First-principles data

| Compound | Symmetry | Theory | Result |
|---|---|---|---|
| SiGeO4 | Cmmm | TPSS | volume of the unit cell 105.6 Å³; number of formula units Z 2 |
| cobalt monogermanide | Pm-3m | PET-OMat-S (machine-learned potential) | unit cell volume 25.07 Å³; number of atoms in the cell 2 |